Ca-Y-Cu-Al compound Ca₂YCu₂Al₇ in R3̄m by DFT-r2SCAN => width of the hyperbolic region 0.00 eV, avg. Im ε_inter for λ from 800 to 2500 nm 40
CrNi5 in Cmmm by DFT-r2SCAN => width of the hyperbolic region 0.00 eV, avg. Im ε_inter for λ from 800 to 2500 nm 64
Ba-Pd-Zn compound Ba₂PdZn₅ in Cmcm by DFT-r2SCAN => width of the hyperbolic region 0.00 eV, avg. Im ε_inter for λ from 800 to 2500 nm 50
Sr2Rh2Cu3 in C2/m by DFT-r2SCAN => width of the hyperbolic region 0.00 eV, avg. Im ε_inter for λ from 800 to 2500 nm 31
copper zinc selenide (CuZnSe₂) in R3m by DFT-r2SCAN => width of the hyperbolic region 0.00 eV, avg. Im ε_inter for λ from 800 to 2500 nm 12
BaSnTe₂F in P4/nmm by r²SCAN+rVV10 => width of the hyperbolic region 0.26 eV, avg. Im ε_inter for λ from 800 to 2500 nm 7.5
Sr-Pd-Zn-Sn compound Sr₂Pd₃ZnSn₄ in P4̄m2 by DFT-r2SCAN => width of the hyperbolic region 0.00 eV, avg. Im ε_inter for λ from 800 to 2500 nm 28
Sc-Mg-Zn compound Sc₂MgZn₃ in P4/mmm by DFT-r2SCAN => width of the hyperbolic region 0.00 eV, avg. Im ε_inter for λ from 800 to 2500 nm 39
Pd2PtTe4 in C2/m by DFT-r2SCAN => width of the hyperbolic region 0.00 eV, avg. Im ε_inter for λ from 800 to 2500 nm 54
La-Pd-Zn compound LaPd₃Zn₉ in C2/m by DFT-r2SCAN => width of the hyperbolic region 0.00 eV, avg. Im ε_inter for λ from 800 to 2500 nm 58
Mg-Ag-Zn compound Mg₄AgZn₂ in R3̄m by DFT-r2SCAN => width of the hyperbolic region 0.00 eV, avg. Im ε_inter for λ from 800 to 2500 nm 34
gold antimonide (AuSb₃) in Cmmm by r²SCAN+rVV10 => width of the hyperbolic region 0.00 eV, avg. Im ε_inter for λ from 800 to 2500 nm 70
Y-Mg-Ir compound YMg₄Ir in Pmma by DFT-r2SCAN => width of the hyperbolic region 0.00 eV, avg. Im ε_inter for λ from 800 to 2500 nm 44
Mn-Ni-In compound Mn₂Ni₉In in P4/mmm by DFT-r2SCAN => width of the hyperbolic region 0.00 eV, avg. Im ε_inter for λ from 800 to 2500 nm 34
Hf-Pt-Cu compound Hf₂PtCu in P2₁/m by DFT-r2SCAN => width of the hyperbolic region 0.00 eV, avg. Im ε_inter for λ from 800 to 2500 nm 38
Ba-Pd-In-Sn compound BaPd₄In₂Sn in R3̄m by DFT-r2SCAN => width of the hyperbolic region 0.00 eV, avg. Im ε_inter for λ from 800 to 2500 nm 24
Y-Mg-Zn compound Y₃Mg₃Zn₈ in Immm by DFT-r2SCAN => width of the hyperbolic region 0.00 eV, avg. Im ε_inter for λ from 800 to 2500 nm 45
Sr-Pd-Cu-In compound Sr₂PdCuIn₄ in Amm2 by DFT-r2SCAN => width of the hyperbolic region 0.00 eV, avg. Im ε_inter for λ from 800 to 2500 nm 33
Zr-Ir-Pd compound Zr₆IrPd₅ in Immm by DFT-r2SCAN => width of the hyperbolic region 0.00 eV, avg. Im ε_inter for λ from 800 to 2500 nm 45
Sc-Zr-Rh compound Sc₂ZrRh₃ in P4/mmm by DFT-r2SCAN => width of the hyperbolic region 0.00 eV, avg. Im ε_inter for λ from 800 to 2500 nm 28
Ti-Rh-Sn compound Ti₄Rh₁₅Sn in P4/mmm by DFT-r2SCAN => width of the hyperbolic region 0.00 eV, avg. Im ε_inter for λ from 800 to 2500 nm 53
Sc5GaS4 in I4/m by DFT-r2SCAN => width of the hyperbolic region 0.00 eV, avg. Im ε_inter for λ from 800 to 2500 nm 16
Ba2Pd4SnBi3 in P-4m2 by r²SCAN+rVV10 => width of the hyperbolic region 0.00 eV, avg. Im ε_inter for λ from 800 to 2500 nm 29
La8P3Te4S in R-3m by r²SCAN+rVV10 => width of the hyperbolic region 0.25 eV, avg. Im ε_inter for λ from 800 to 2500 nm 11